Formula & Symmetry & Case & Method & Result \\
\hline
MnGe₃O₈ & Immm, No. 71 & temperature: 300 & Boltzmann equation in r2SCAN & mean ratio of phonon line width to phonon frequency at 300 K (DFT-BTE, r2SCAN) 0.80 %; coherence fraction κ_C/(κ_P + κ_C) at 300 K from r2SCAN BTE calculations 1.00 % \\
MnPt₉Zn₂ & P4/mmm, No. 123 & - & r²SCAN & density of states at the Fermi level 0.77 per eV per atom \\
C₁₂H₈ClFN₄O₇ & P-1, No. 2 & - & HSE & computed E_gap 2.85 eV \\
P-3m1 PtSe2(0001) on R-3m Sb2Te2Se(0001) & - & - & r2SCAN+rVV10 & minimum interfacial distance 3.48 Å; interface dipole potential 0.26 eV \\